According to r²SCAN, MnPtRhO$_{6}$ (P-31c) has a μ_0M_s of 0.13 T and a spin polarization ratio at the Fermi level of -91 %. At the r²SCAN level, TaFe$_{4}$Co (F-43m) shows a μ_0M_s of 1.54 T and a spin polarization ratio at the Fermi level of -60 %. According to r²SCAN, Pd$_{14}$AgZn (Amm2) has a μ_0M_s of 0.20 T and a spin polarization ratio at the Fermi level of -58 %. At the r²SCAN level, YSc$_{5}$In$_{3}$ (P6$_{3}$/mcm) shows a μ_0M_s of 0.15 T and a spin polarization ratio at the Fermi level of 77 %.